First-principles data

## CoPd2Ti3 (#123)
PBEsol results
DOS within ~0.4 eV of EF: 1.211 states/eV per atom
spin polarization ratio near the Fermi energy: 1.87 %
largest atomic spin magnetic moment: 0.240 Bohr magnetons

## CuPt5Si (#123)
r²SCAN results
bulk modulus B: 231 GPa

## CuSTeY (#14)
r2SCAN+rVV10 results
volume: 21.4 Å^3/atom

## Ga2LaNi2Sc (#164)
r²SCAN results
elastic shear modulus: 17.9 GPa
elastic modulus (E): 50.5 GPa
Poisson's ratio σ: 0.41
crystallographic density Dx: 6.64 g/cm^3
bulk modulus of elasticity: 90.8 GPa
universal anisotropy: 7.6

## Au2La5Pd (#55)
r²SCAN results
⟨V_Bader⟩(La): 27.2 Å^3
⟨V_Bader⟩(Pd): 31.8 Å^3
⟨V_Bader⟩(Au): 37.2 Å^3

## Hf2Mg3N6Zr (#12)
r2SCAN + SOC results
thermopower of the undoped material at 900 K assuming DOS-proportional scattering: -737 μV/K

## FOY (#61), 600 K
r²SCAN results
κph: 2.7 W/mK
κ_lat without phonon-isotope scattering: 2.8 W/mK
polycrystalline lattice thermal conductivity (100 nm grain size): 2.5 W/mK
lattice thermal diffusivity: 0.92 mm²/s
constant-volume heat capacity: 3.00 MJ/(m³ K)
heat-capacity-weighted anharmonic phonon linewidth as a percentage of frequency: 6.8

## Y3IrIn3Si2 (P-62m)
r²SCAN results
real part of the dielectric constant at a wavelength of 633 nm: 10
absorptive part ε2 of the complex permittivity for 633 nm light: 22